We ran GGA-PBEsol on Zr$_4$V$_5$ (I4/mmm) (collinear AFM, moments changing sign from one (001) plane to the next) and found that its magnetic moment is 0.00 μB/atom. We ran r²SCAN+rVV10 on a (01-18)-oriented surface of ordered Mg$_{0.5}$Zn$_{0.5}$Te (R3m) (terminated by MgZnTe$_2$ over MgZnTe$_2$) and found that its average surface energy is 0.43 J m-2 and its isotropic part of the mean tensile surface stress is 0.3 N/m. We ran r²SCAN on Ca$_2$Mg$_2$Ni$_{15}$ (R-3m) and found that its saturation magnetisation μ_0M_s is 0.33 T and its DOS spin polarization at E$_F$ is -65 %. When TiNbVW (F-43m) (+1.5% biaxial strain in the (001) plane, other dimensions held) is calculated with PET-OMAD-S (machine-learned potential) (remark: without LO-TO splitting), the maximum zone-center phonon frequency (no LO-TO splitting) is 250 1/cm. When Sr$_3$V$_2$O$_3$S$_4$ (P6$_3$) (600 K) is calculated with r²SCAN, the heat-carrier mean free path (median) is 7.9 nm, the median velocity of the phonons responsible for heat conduction is 2.1 km/s and the median phonon scattering time for heat-carrying modes is 3.5 ps. We ran r²SCAN on Ca$_3$NiZn (C2/m) and found that its bandwidth of hyperbolic dispersion is 0.00 eV and its mean interband ε″ (800–2500 nm) is 32. We ran r²SCAN with HSE06's shift on glassy Se$_{0.53}$As$_{0.47}$ (remark: a learned potential made the glass; this method failed a lab check: Tauc gap, between like materials) and found that its calculated optical band gap (Tauc) is 1.510 eV. When Na$_4$In$_3$GaO$_8$ (R-3m) is calculated with r²SCAN, the per-atom electron population of the occupied Ga(4p) states is 0.8, the occupied Ga 4p band centre relative to the VBM is -2.76 eV, the per-atom electron population of the occupied O(2p) states is 5.1 and the occupied O 2p band centre relative to the VBM is -1.59 eV.